[r²SCAN+U+rVV10] Fr2I6MoNa in Fm-3m, cubic: highest nuclear quadrupole resonance frequency of molybdenum = 0.0017 MHz, main component Vzz of the EFG tensor at I = 38.8 ×10²¹ V/m², asymmetry parameter of the electric field gradient at I = 0.00, magnitude of the I quadrupole coupling constant = 645 MHz, highest nuclear quadrupole resonance frequency of iodine = 194 MHz
[r2SCAN] Ba2Cu5S6Y in C2/m, monoclinic, (010) slab, terminated by Ba2Cu5S6Y over Ba2Cu5S6Y: calculated Eg(surface) = 1.10 eV
[HSE06] barium cuprate in Cmcm, orthorhombic: largest magnitude of the magnetisation integrated over one Cu-centred atomic sphere = 0.65 μ_B
[r2SCAN] Pd2Si2Y in I4/mmm, tetragonal: bare Drude plasma energy = 5.56 eV, unscreened plasma energy (minimum over polarisation directions) = 4.74 eV, lowest plasmon energy ħω_pl = 15.98 eV, LSPR quality factor −ε′/ε″ (λ = 633 nm) = 0.49, solar absorptance of an opaque sample = 39 %, daylight transmission at 10 nm thickness = 43 %
[r2SCAN] MgPt5P in P4/mmm: main component Vzz of the EFG tensor at Mg = 0.11 ×10²¹ V/m², asymmetry parameter of the electric field gradient at Mg = 0.00, magnitude of the Mg quadrupole coupling constant = 0.514 MHz, highest nuclear quadrupole resonance frequency of magnesium = 0.154 MHz, main component Vzz of the EFG tensor at P = 1.59 ×10²¹ V/m², asymmetry parameter of the electric field gradient at P = 0.00
[r2SCAN] InPtRuZr in F-43m, cubic: L* (CIELAB colour) = 75, CIELAB red-green coordinate a* = 4, b* coordinate in CIELAB colour space = 0.00, C* value in CIELAB color space = 4
[r2SCAN] ZnMg3S3Se in R3m, +1% biaxial strain in the (11-20) plane (remark: without LO-TO splitting): highest-frequency Γ mode without LO–TO splitting = 392 1/cm
[r2SCAN] ThAl2 in P6/mmm: main component Vzz of the EFG tensor at Th = 0.55 ×10²¹ V/m², asymmetry parameter of the electric field gradient at Th = 0.00, magnitude of the Th quadrupole coupling constant = 41.5 MHz, highest nuclear quadrupole resonance frequency of thorium = 12.5 MHz, main component Vzz of the EFG tensor at Al = 0.16 ×10²¹ V/m², asymmetry parameter of the electric field gradient at Al = 0.00